r2SCAN meta-GGA predicts that C2K2O6Rb (space group R-3m) has a mean O spin moment together with the spin it induces in its surroundings of 0.17 μ_B.